Computed values

- V2Mo2Si7Ge [Cm]: r²SCAN cell volume 316.8 Å³, number of formula units Z 2, volume per atom 13.20 Å³